{"formula": "Ni1 P1 S1", "sg": "P4_12_12, no. 92", "xc": "r2SCAN", "magnetic moment [μB per formula unit]": 0.00}
{"formula": "Na4Cu2MnTiO8", "sg": "P-1", "xc": "r2SCAN+U", "remark": "the magnetic order is undecided", "total magnetic moment [μB per formula unit]": 1.00}
{"formula": "full-Heusler TmNi2Sn", "xc": "r2SCAN", "remark": "4f moments left out", "total spin moment [μB/formula unit]": 0.00}
{"formula": "Fe2 Mo3", "sg": "P4/mmm, no. 123", "xc": "BEEF-vdW", "remark": "another spin order may be lower", "magnetic moment [μB per formula unit]": 3.83}
{"formula": "Ag8 Bi1 Ga7 Mg16 Te32", "sg": "I-42m, no. 121", "xc": "HSEsol", "total spin moment [μB/formula unit]": 0.00}
{"formula": "Si7AsH7", "sg": "Pm", "xc": "r2SCAN+rVV10", "magnetic moment per formula unit [μB]": 0.00}
{"formula": "vacancy-ordered double perovskite Rb2PtI6", "xc": "rev-vdW-DF2", "net magnetisation per formula unit [μB]": 0.00}
{"formula": "Ba2 Ga3 Ge1", "sg": "P3m1, no. 156", "xc": "r2SCAN", "magnetic moment per formula unit [μB]": 0.00}
{"formula": "N8 Na3 Ta1 U3", "sg": "R-3m, no. 166", "xc": "r2SCAN", "magnetic moment [μB per formula unit]": 0.00}
{"formula": "Ge2 N1 Y4", "sg": "I4/mmm, no. 139", "xc": "r2SCAN", "net moment [μB/formula unit]": 0.00}
{"formula": "CdI2-type TiCl2", "sg": "P-3m1, no. 164", "xc": "PBE+D3", "remark": "in its own antiferromagnetic order", "magnetic moment [μB per formula unit]": 0.00}
{"formula": "Mg8 O16 V5", "sg": "P1, no. 1", "xc": "r2SCAN+U", "remark": "the magnetic order is undecided", "magnetic moment [μB/formula unit]": 0.00}
{"formula": "C1 Ga2 Mn2 Y1", "sg": "P4/mmm, no. 123", "xc": "WC", "remark": "other calculations of this phase find no net moment", "magnetic moment [μB per formula unit]": 1.98}
{"formula": "CuCo3Ni2", "sg": "Amm2", "xc": "PBEsol", "remark": "another spin order may be lower", "magnetic moment [μB per formula unit]": 6.25}
{"formula": "As1 Bi1 Cd2 O6", "sg": "Cmc2_1, no. 36", "xc": "r2SCAN", "magnetic moment [μB per formula unit]": 0.00}
{"formula": "WFePt2", "sg": "P4/mmm", "xc": "WC", "remark": "other calculations of this phase find no net moment", "magnetic moment [μB/formula unit]": 3.29}